DFT results

| Crystal | Symmetry | Method | Remark | Result |
|---|---|---|---|---|
| Mg4IrCu intermetallic | P4/mmm | DFT (r2SCAN) | - | volume of the conventional unit cell (Z = 1) 101.9 Å³ |
| fluorite-type ScH2 | Fm-3m | DFT (r2SCAN) | - | unit cell volume 108.0 Å³; number of atoms in the cell 12 |
| Cd6SeTe5 | Cmmm | DFT (r2SCAN) | - | conventional cell volume (24 atoms) 657.5 Å³ |
| Mg3Ge2CN6 | C2/m | DFT (PBEsol) | doubtful: it relaxed to a cell whose proportions differ from the given one's by over 8% | conventional cell volume (Z = 2) 290.2 Å³ |
| TeAsCl | P63mc | r²SCAN+D3(BJ) | - | unit cell volume (Z = 2) 160.7 Å³; volume per atom 26.78 Å³ |
| strontium lithium silicide Sr2LiSi | Amm2 | rev-vdW-DF2 | - | unit-cell volume (8 atoms) 248.9 Å³ |
| Bi3RhO7 | C2221 | DFT (r2SCAN) | - | volume of the conventional unit cell 605.4 Å³; number of formula units Z 4 |
| Ca3Sn2Se5 | R-3m | r²SCAN+rVV10 | - | unit cell volume (hexagonal axes, 30 atoms) 793.8 Å³ |
| Ag3Cu4 intermetallic | R-3m | DFT (r2SCAN) | - | unit cell volume (hexagonal axes) 296.9 Å³; number of formula units Z 3 |
| mercury cadmium sulfide Hg3CdS4 | Amm2 | PET-OMAD-S (machine-learned potential) | - | volume of the unit cell 402.7 Å³; number of formula units Z 2 |
| Nb2Fe3Co intermetallic | R-3m | HSE03 | doubtful | unit cell volume (hexagonal axes, Z = 3) 256.6 Å³; volume per atom 14.26 Å³ |
| Au3AgBi2 intermetallic | I4/mmm | optB88-vdW | - | cell volume (Z = 2) 303.0 Å³; volume per atom 25.25 Å³ |